Calculated properties

HSE06 predicts that scandium oxyfluoride (space group I4/mmm, #139) has a volume of the conventional unit cell (Z = 8) of 339.6 Å³.
BEEF-vdW predicts that Y$_4$ZrN$_5$ (space group I4/m, #87) has a volume of the unit cell (Z = 2) of 282.9 Å³.
LDA gives epsilon-FeSi-type nickel monosilicide a unit cell volume (8 atoms) of 87.55 Å³ and a volume per atom of 10.94 Å³.
r2SCAN predicts that yttrium oxide (space group C2/m, #12) has a volume of the unit cell of 135.3 Å³, a number of atoms in the cell of 10 and a volume per atom of 13.53 Å³.
r2SCAN predicts that MgSeO$_4$·3H$_2$O (space group P2$_1$3, #198) has a unit cell volume (Z = 4) of 568.2 Å³.
HSE06 predicts that CaFe$_2$SiP (space group I4mm, #107) has a cell volume (Z = 2) of 145.0 Å³.
PET-OMat-S (machine-learned potential) predicts that Li$_3$TaTe$_4$ (space group P$\bar{4}$3m, #215) has a unit cell volume (Z = 1) of 295.7 Å³.
optB86b-vdW predicts that TaAl (space group P-6m2) has a unit cell volume of 34.12 Å³, a number of atoms in the cell of 2 and a volume per atom of 17.06 Å³.